DFT results

Sc2Pd5Cu in Pbam, #55
functional: r²SCAN
Sc 3d projected DOS at the Fermi level (states/eV per Sc atom): 0.30
Pd 4d projected DOS at the Fermi level (states/eV per Pd atom): 0.046
Cu 3d projected DOS at the Fermi level (states/eV per Cu atom): 0.023

WCo4Al5 in P4/mmm, #123
functional: r2SCAN+rVV10
spin polarization around the Fermi energy: 30.83 %
max. atomic spin moment m_s: 0.620 μB

CrSn4Se8 in R-3m, #166
functional: r2SCAN+rVV10
cell volume per atom: 25.1 Å^3/atom

Li6Zr6HCl18 in P1, #1
functional: r²SCAN
theoretical direct band gap: 0.49 eV

Bi3O3S in R-3, #148
functional: r²SCAN
absorptive part of the interband relative permittivity at 0.5 eV: 12
absorptive part of the interband relative permittivity at 0.75 eV: 9.9
absorptive part of the interband relative permittivity at 1 eV: 13
absorptive part of the interband relative permittivity at 1.25 eV: 13
absorptive part of the interband relative permittivity at 1.5 eV: 6.4
absorptive part of the interband relative permittivity at 2 eV: 2.8

Ba3NF3 in P2_1/m, #11
functional: PET-MAD-S 1.6 (machine-learned potential)
E_form: -2.92 eV atom⁻¹

UCr4C4 in I4/m, #87
functional: r²SCAN
zz component of the Cr electric-field-gradient tensor in its principal axis system: -3.19 ×10²¹ V/m²
Cr quadrupolar asymmetry parameter η_Q: 0.48
modulus of the chromium nuclear quadrupole coupling e²Qq/h: 11.6 MHz
highest pure quadrupole resonance frequency of chromium: 6.00 MHz
zz component of the C electric-field-gradient tensor in its principal axis system: 0.88 ×10²¹ V/m²
C quadrupolar asymmetry parameter η_Q: 0.14

Fe4Rh5 in I4/mmm, #139
functional: r²SCAN
shortest Fe–Rh bond length: 2.61 Å